{"compound": "Ta5AlP2", "space_group": "No. 140", "method": "DFT-r2SCAN", "interband contribution to ε_2 at 0.5 eV": 76, "interband contribution to ε_2 at 0.75 eV": 48, "interband contribution to ε_2 at 1 eV": 32, "interband contribution to ε_2 at 1.25 eV": 25, "interband contribution to ε_2 at 1.5 eV": 24, "interband contribution to ε_2 at 2 eV": 23}
{"compound": "DyPt2Si2", "space_group": "P4/nmm", "method": "DFT-r2SCAN", "interband contribution to ε_2 at 3 eV": 10, "interband contribution to ε_2 at 5 eV": 8.9}
{"compound": "GaZrS", "space_group": "P4/nmm", "method": "DFT-r2SCAN", "interband contribution to ε_2 at 0.5 eV": 24, "interband contribution to ε_2 at 0.75 eV": 12, "interband contribution to ε_2 at 1 eV": 8.6, "interband contribution to ε_2 at 1.25 eV": 11, "interband contribution to ε_2 at 1.5 eV": 13, "interband contribution to ε_2 at 2 eV": 14}
{"compound": "ZrAu", "space_group": "P4/nmm", "method": "DFT-r2SCAN", "interband contribution to ε_2 at 0.5 eV": 5.3, "interband contribution to ε_2 at 0.75 eV": 13, "interband contribution to ε_2 at 1 eV": 26, "interband contribution to ε_2 at 1.25 eV": 28, "interband contribution to ε_2 at 1.5 eV": 24, "interband contribution to ε_2 at 2 eV": 23}
{"compound": "Li2Mg2NiIrSn2", "space_group": "P-4m2", "method": "DFT-r2SCAN", "interband contribution to ε_2 at 0.5 eV": 70, "interband contribution to ε_2 at 0.75 eV": 22, "interband contribution to ε_2 at 1 eV": 9.5, "interband contribution to ε_2 at 1.25 eV": 5.1, "interband contribution to ε_2 at 1.5 eV": 4.9, "interband contribution to ε_2 at 2 eV": 8.5}
{"compound": "Ag8AuZn2", "space_group": "No. 12", "method": "DFT-r2SCAN", "interband contribution to ε_2 at 0.5 eV": 103, "interband contribution to ε_2 at 0.75 eV": 29, "interband contribution to ε_2 at 1 eV": 12, "interband contribution to ε_2 at 1.25 eV": 5.6, "interband contribution to ε_2 at 1.5 eV": 3.4, "interband contribution to ε_2 at 2 eV": 1.8}
{"compound": "Y2CoRhB2N2", "space_group": "No. 115", "method": "DFT-r2SCAN", "interband contribution to ε_2 at 0.5 eV": 11, "interband contribution to ε_2 at 0.75 eV": 21, "interband contribution to ε_2 at 1 eV": 41, "interband contribution to ε_2 at 1.25 eV": 24, "interband contribution to ε_2 at 1.5 eV": 16, "interband contribution to ε_2 at 2 eV": 9.7}
{"compound": "ZrTaCo", "space_group": "No. 70", "method": "DFT-r2SCAN", "interband contribution to ε_2 at 3 eV": 19, "interband contribution to ε_2 at 5 eV": 11}
{"compound": "Hf2MoZn", "space_group": "No. 123", "method": "DFT-r2SCAN", "interband contribution to ε_2 at 3 eV": 23, "interband contribution to ε_2 at 5 eV": 7.7}
{"compound": "Zr2Fe3Si", "space_group": "No. 194", "method": "DFT-r2SCAN", "interband contribution to ε_2 at 3 eV": 16, "interband contribution to ε_2 at 5 eV": 10}
{"compound": "Mg3Pd7P2", "space_group": "No. 65", "method": "DFT-r2SCAN", "interband contribution to ε_2 at 3 eV": 11, "interband contribution to ε_2 at 5 eV": 3.9}
{"compound": "YPtCuGe2", "space_group": "No. 119", "method": "DFT-r2SCAN", "interband contribution to ε_2 at 0.5 eV": 27, "interband contribution to ε_2 at 0.75 eV": 26, "interband contribution to ε_2 at 1 eV": 32, "interband contribution to ε_2 at 1.25 eV": 17, "interband contribution to ε_2 at 1.5 eV": 12, "interband contribution to ε_2 at 2 eV": 14}
{"compound": "La3Ga3Ge2", "space_group": "No. 63", "method": "DFT-r2SCAN", "interband contribution to ε_2 at 3 eV": 16, "interband contribution to ε_2 at 5 eV": 8.1}
{"compound": "ordered Mg0.625Zn0.375", "space_group": "No. 140", "method": "DFT-r2SCAN", "interband contribution to ε_2 at 0.5 eV": 198, "interband contribution to ε_2 at 0.75 eV": 115, "interband contribution to ε_2 at 1 eV": 81, "interband contribution to ε_2 at 1.25 eV": 44, "interband contribution to ε_2 at 1.5 eV": 27, "interband contribution to ε_2 at 2 eV": 14}
{"compound": "LiSc2Te3", "space_group": "No. 71", "method": "r2SCAN+rVV10", "interband contribution to ε_2 at 3 eV": 11, "interband contribution to ε_2 at 5 eV": 7.2}
{"compound": "Sc4Rh2Pt", "space_group": "No. 166", "method": "DFT-r2SCAN", "interband contribution to ε_2 at 3 eV": 8.5, "interband contribution to ε_2 at 5 eV": 12}